Ga3 S6 Y1 [R3, rhombohedral]
functional: DFT-r2SCAN
conventional cell volume (hexagonal axes, Z = 3): 677.4 Å³

Br5 Cs1 I1 Pd1 Rb1 [Imm2, orthorhombic]
functional: DFT-r2SCAN
conventional cell volume: 625.9 Å³
number of atoms in the cell: 18

Ge3 S8 Sn1 [P1, triclinic]
functional: DFT-PBEsol
conventional cell volume: 300.4 Å³
number of formula units Z: 1

Ca3Co2Sn7 [Cmmm]
functional: DFT-r2SCAN
conventional cell volume (24 atoms): 575.8 Å³

BeZnSn2As4 [I-42m]
functional: DFT-HSE06
conventional cell volume: 379.7 Å³
number of atoms in the cell: 16

Mo1 N3 Nb2 [C2/m, monoclinic]
functional: DFT-PBEsol
conventional cell volume: 248.6 Å³
number of atoms in the cell: 24
volume per atom: 10.36 Å³

Co1 Fe1 Pt2 [P4/mmm, tetragonal]
functional: DFT-r2SCAN
conventional cell volume: 54.92 Å³
number of formula units Z: 1

NbBrCl [P-1]
functional: HSE06+D3
conventional cell volume: 251.8 Å³
number of formula units Z: 4